First-principles data

HgC2Se2 in Pc; DFT (PBEsol); unit cell volume: 261.1 Å³; number of atoms in the cell: 10
LaSc5Al2O12 in Cm; SevenNet-0 (machine-learned potential); unit cell volume (40 atoms): 477.6 Å³
Hf2CaBa3Se8 in P-3m1; r2SCAN meta-GGA; volume of the conventional unit cell: 470.1 Å³; number of formula units Z: 1
Au3Na2KAs2 in R-3m; r2SCAN meta-GGA; unit-cell volume (hexagonal axes): 580.9 Å³; number of atoms in the cell: 24; volume per atom: 24.20 Å³
Pt4PdCoFe2 in P4mm; r2SCAN meta-GGA; cell volume V (8 atoms): 112.5 Å³; volume per atom: 14.06 Å³
In2AgNi2Co3 in R3m; DFT (PBEsol); unit cell volume (hexagonal axes, 24 atoms): 323.0 Å³
Hf2ThO6 in P-31m; r2SCAN meta-GGA; conventional cell volume: 127.0 Å³; number of atoms in the cell: 9
Al2MgSe4 in R-3m; HSE06+D3; cell volume (hexagonal axes): 480.3 Å³; number of atoms in the cell: 21; volume per atom: 22.87 Å³
cesium tetraiodoaluminate (CsAlI4) in Pnna; HSEsol; volume of the unit cell: 1152 Å³; number of atoms in the cell: 24
GeSi5 in P3m1; PET-MAD-S 1.6 (machine-learned potential); cell volume (Z = 1): 123.3 Å³
vacancy-ordered double perovskite Cs2WCl6 in Fm-3m; r2SCAN meta-GGA; unit-cell volume: 1089 Å³; number of atoms in the cell: 36
Au8Pt in I4/mmm; DFT (PBEsol); unit cell volume (Z = 2): 301.7 Å³
Hf5C4N in C2/m; PET-OMat-S (machine-learned potential); unit cell volume: 247.3 Å³; number of formula units Z: 2; volume per atom: 12.37 Å³
ZnP in P-1; r2SCAN meta-GGA; volume of the conventional unit cell (4 atoms): 72.96 Å³
Ga3PtRu2 in Cmmm; r2SCAN meta-GGA; volume of the unit cell (12 atoms): 165.5 Å³; volume per atom: 13.79 Å³
Ga3RhY3 in Cmcm; r2SCAN meta-GGA; cell volume V (Z = 4): 602.6 Å³
TaV3Ir2Co4 in Amm2; SevenNet-0 (machine-learned potential) (remark: doubtful: it relaxed to a cell whose proportions differ from the given one's by over 8%); cell volume V (Z = 2): 260.7 Å³
Ni6AgCo in P2/m; DFT (PBEsol); volume of the unit cell: 89.74 Å³; number of formula units Z: 1
L12 FePd3 in Pm-3m; BEEF-vdW; unit-cell volume: 60.44 Å³; number of atoms in the cell: 4
Pd4SiGe in Imma; DFT (PBEsol); unit cell volume: 353.7 Å³; number of atoms in the cell: 24
low cristobalite (silica); DFT (PBEsol); conventional cell volume (Z = 4): 179.2 Å³
KAg2BN2 in I4/mmm; r2SCAN meta-GGA; unit-cell volume: 181.3 Å³; number of formula units Z: 2
Al2HfO5 in Cmcm; PBE0; unit-cell volume: 353.6 Å³; number of atoms in the cell: 32
Sr2MgMoO6 in Fm-3m; DFT (PBEsol); cell volume V: 487.7 Å³; number of formula units Z: 4
BiCdRbBr6 in P312; DFT (PBEsol); unit cell volume (Z = 1): 341.0 Å³
CsMnBr3 in P63/mmc; HSE06 hybrid DFT; unit-cell volume (Z = 2): 346.0 Å³
Cu2Ga3 in P-3m1; AM05; unit cell volume (5 atoms): 74.21 Å³
AlBNP in Amm2; r²SCAN+rVV10; unit cell volume: 365.9 Å³; number of formula units Z: 6
Cu6NbTi in P4/mmm; r²SCAN+rVV10; unit cell volume (8 atoms): 101.8 Å³
Ti2CO in R3m; r2SCAN meta-GGA; unit cell volume (hexagonal axes): 120.5 Å³; number of atoms in the cell: 12
CuTa in P-6m2; r²SCAN+D3(BJ)-ATM; unit cell volume: 30.16 Å³; number of atoms in the cell: 2
w-indium nitride; B3LYP; unit cell volume (Z = 2): 63.90 Å³; volume per atom: 15.97 Å³